CrSiO3 (C2/c, no. 15)
functional: r2SCAN+U
volume: 11.5 Å³ per atom

BeZnSi2P4 (I-4), Li on Zn's site
functional: HSE06 hybrid DFT
transition level above valence band (0/-1): 0.07 eV
transition level below conduction band (0/-1): 1.90 eV

V2O3(SeO4)2 (C2/c), interstitial V
functional: r2SCAN with HSE06 band edges
transition level above valence band (+3/+1): 1.69 eV
transition level below conduction band (+3/+1): 2.05 eV
transition level above valence band (+1/0): 2.65 eV
transition level below conduction band (+1/0): 1.08 eV
transition level above valence band (0/-1): 3.33 eV

Ba<sub>2</sub>Pd<sub>6</sub>InSi (R-3m)
functional: r2SCAN meta-GGA
density: 7.77 g/cm³

Cu2ZnNiO4 (P4122)
functional: r2SCAN+U
bulk modulus: 172 GPa

NaNpTaO<sub>6</sub> (P-31c)
functional: r2SCAN meta-GGA
energy of formation: -2.87 eV per atom

In<sub>3</sub>BSbAs<sub>3</sub> (R3m)
functional: PET-OMat-S (machine-learned potential)
energy of formation: 0.02 eV per atom

Ag<sub>5</sub>BiSe<sub>4</sub> (Immm)
functional: r2SCAN+SOC
remark: The undoped crystal's own electrons and holes change the coefficient by 10 μV/K or more up to 10¹⁹ per cm³ at 300 K, up to 10²⁰ at 600 K and up to 10²⁰ at 900 K, and the second set's often at heavier doping and lower temperature too. Those values, of which some even have their sign reversed, hang on the gap, and on giving electrons and holes the same relaxation time. r2SCAN usually makes a gap too narrow. HSE06 gives these bands a gap of 0.43 eV
undoped Seebeck coefficient (300 K): -15 μV/K
undoped Seebeck coefficient (600 K): -6 μV/K
undoped Seebeck coefficient (900 K): -19 μV/K

Li<sub>2</sub>AuSn (F-43m), wavelength: 633, thickness: 10
functional: DFT (PBEsol)
least plasma energy over polarisations: 6.75 eV
ratio of the second-greatest to the greatest of the three principal plasma energies: 1
width of the clear window above the lowest plasmon: 0.00 eV
reflectance at 633 nm: 66 %
plasmonic quality −ε1/ε2 at 633 nm: 1.77
lightness L*: 56

V<sub>4</sub>SiC<sub>2</sub> (Cmcm)
functional: r2SCAN meta-GGA
volume: 10.8 Å³ per atom

In<sub>2</sub>Ga<sub>2</sub>SSe<sub>3</sub> (Pm), biaxial ε<sub>∥</sub> = -1%, (001) plane
functional: rVV10
lowest optical phonon at the zone centre (negative if imaginary): 45.46 cm⁻¹

Ga<sub>5</sub>AlN<sub>2</sub>P<sub>4</sub> (Cm), neutral V<sub>N</sub> center (site 1 of 2), relative to the pure elements, supercell of 36 atoms
functional: r2SCAN meta-GGA
defect formation energy: 2.30 eV